{"formula": "monoclinic Y₂Br₂Cl", "sg": "C2/m, no. 12", "xc": "r2SCAN+rVV10", "b-axis electron effective mass [m_e]": 0.94, "electron effective mass along the c axis [m_e]": 1.8, "electron effective mass perpendicular to the bc plane [m_e]": 10}
{"formula": "rhombohedral sodium bismuth protactinium sulfide (NaBi₂PaS₆)", "sg": "R3, no. 146", "xc": "r2SCAN+rVV10", "mn* parallel to the (001) plane [m_e]": 16, "electron effective mass along the c axis [m_e]": 12}
{"formula": "C8H9N3O2", "sg": "P-1", "xc": "r2SCAN+rVV10", "electron effective mass me* at 7° from a [m_e]": 4.0, "effective electron mass along a direction 15° from [010] [m_e]": 22, "electron effective mass at 14° from the normal to the ab plane [m_e]": 32}